We ran PBEsol+DMFT on LaTiP2 (No. 166) (constrained to the LaScP2 lattice) and found that its electronic heat capacity coefficient γ is 8.436 mJ/(mol K²).
We ran PBEsol+DMFT on Co$_5$PdNi$_6$ (Cmmm) and found that its electronic heat capacity coefficient γ is 307.2 mJ/(mol K²).
When W$_2$VC$_3$ (Cm) is calculated with PBEsol+DMFT, the electronic heat capacity coefficient γ is 9.552 mJ/(mol K²).
We ran PBEsol+DMFT on ZrPdAl (P6$_3$/mmc) and found that its electronic heat capacity coefficient γ is 3.216 mJ/(mol K²).